Simulation summary

DFT (r2SCAN) predicts that YSc2Rh (space group Cmcm, #63) has a magnetic transition temperature from mean-field theory (MFT) of 82 K and a Curie–Weiss temperature of 82 K.

r2SCAN+U predicts that Fe(SeO3)F (space group P21/c, #14) has a magnetic transition temperature from mean-field theory (MFT) of 100 K, a Curie–Weiss temperature of -153 K, an energy span of the magnon dispersion of 12 meV and a fastest spin-wave speed of 6.3 km/s.

r2SCAN+U gives Ca2Cu(PO4)2 (space group C2/m, #12) a magnetic transition temperature from mean-field theory (MFT) of 43 K, a Curie–Weiss temperature of -44 K, an energy span of the magnon dispersion of 23 meV and a fastest spin-wave speed of 17 km/s.

r2SCAN+rVV10 predicts that chromium antimony trisulfide (CrSbS3) (space group Pnma, #62) has a magnetic transition temperature from mean-field theory (MFT) of 209 K, a Curie–Weiss temperature of 209 K and an energy span of the magnon dispersion of 57 meV.